Task: estimate the r2SCAN result for CaSnZn [P6_3mc].
Answer: total magnetic moment 0.00 μB per formula unit

Task: estimate the r2SCAN result for PtRb2Te [Cmcm].
Answer: total magnetic moment 0.00 μB per formula unit